DFT results

Compound & Space group & Case & Method & Remark & Result \\
\hline
hexagonal Zn(0001) on top of cubic ZrIr$_{3}$(111) & - & - & r2SCAN+rVV10 & - & work of separation 3.25 J/m²; shortest distance across 2.47 Å; contact potential -0.477 eV \\
Cu$_{4}$Ga$_{3}$MgY$_{2}$ & P$\bar{4}$m2 & - & r2SCAN & - & electrons per atom (filled shells, Ga 4p) 2.8; band centre from the Fermi level (filled shells, Ga 4p) -2.55 eV \\
Ca4Pt4Ge3 & C2/c & - & r2SCAN & - & nearest neighbours (Pt–Ge) 2.47 Å; nearest neighbours (Ca–Pt) 2.93 Å \\
Ca$_{5}$N$_{6}$Si$_{2}$ & C2/m & La$_\text{Ca}$, 4g site at (0, 0.19, 0), under growth conditions most favorable to the defect & r2SCAN with HSE06 band edges & further charges may be stable & formation energy with Fermi level in mid gap -0.07 eV \\
Li8N2Te & I41md & Eu on Li's site, site 8b at 0 0.15 0.18 & r2SCAN with HSE06 band edges & - & emission width at 300 K (electron capture at charge +2) 0.42 eV \\
CdCs$_{2}$O$_{4}$Ti & I$\bar{4}$ & - & MACE-MPA-0 (machine-learned potential) & - & lowest optical phonon at the zone centre (negative if imaginary) 32.25 cm⁻¹ \\
Al$_{2}$La$_{6}$Ni & P$\bar{6}$2m & - & r2SCAN & - & quadrupole coupling size (Al) 8.32 MHz; highest NQR line (Al) 2.50 MHz \\
Fe$_{2}$NV$_{3}$ & P4$_{1}$32 & - & r2SCAN with spin–orbit coupling & - & orbital moments (spins along a, Fe) 0.040 μB \\
AlNb$_{3}$Ru$_{4}$ & P4/mmm & - & r2SCAN & - & interband ε2 (3 eV) 27; interband ε2 (5 eV) 16 \\
CaO$_{6}$SbV & P$\bar{3}$1c & - & r2SCAN & - & quadrupole coupling size (V) 0.938 MHz; highest NQR line (V) 0.201 MHz; field gradient Vzz (Sb) 2.66 ×10²¹ V/m²; field gradient's asymmetry (Sb) 0.00; quadrupole coupling size (Sb) 34.9 MHz; highest NQR line (Sb) 10.5 MHz \\
Cu2Te2Se5 & C2/m & - & r2SCAN with spin–orbit coupling & The undoped crystal's own electrons and holes change the coefficient by 10 μV/K or more up to 10²¹ per cm³ at 300 K, up to 10²¹ at 600 K and up to 10²¹ at 900 K, and the second set's often at heavier doping and lower temperature too. Those values hang on the overlap, and on giving electrons and holes the same relaxation time. r2SCAN can close a real gap & undoped conductivity over relaxation time (third, 300 K) 8.4 ×10¹⁸ per Ω m s; undoped conductivity over relaxation time (third, 600 K) 12 ×10¹⁸ per Ω m s; undoped conductivity over relaxation time (third, 900 K) 15 ×10¹⁸ per Ω m s \\
C$_{5}$H$_{10}$Ag$_{2}$N$_{4}$S$_{2}$ & P2/c & - & r2SCAN+rVV10 & - & electron mass within layers 1.5 m_e; electron density of states mass 2.1 m_e; effective density of conduction states at 300 K 7.9e+19 per cm³; distance to the next conduction band 0.05 eV; hole mass 3.4 m_e; hole mass within layers 2.6 m_e \\
KO$_{8}$SbV$_{2}$ & C2/m & - & r2SCAN & - & theoretical band gap 3.17 eV \\
C10H13N3O3 & P21 & - & r2SCAN+rVV10 & - & electrons per atom (filled shells, C 2p) 2.8; band centre from the valence band top (filled shells, C 2p) -5.66 eV; electrons per atom (filled shells, H 1s) 0.6; band centre from the valence band top (filled shells, H 1s) -6.04 eV; electrons per atom (filled shells, O 2p) 4.5; band centre from the valence band top (filled shells, O 2p) -3.85 eV \\
C$_{18}$H$_{15}$N$_{3}$O & P2$_{1}$ & - & r2SCAN+rVV10 & - & hole mass (along b) 6.8 m_e \\
AgTe$_{2}$Y & P$\bar{4}$2$_{1}$m & Ag$_\text{i}$ & r2SCAN+rVV10 with HSE06 band edges & - & transition level above valence band (+1/0) 1.43 eV; transition level below conduction band (+1/0) 0.02 eV \\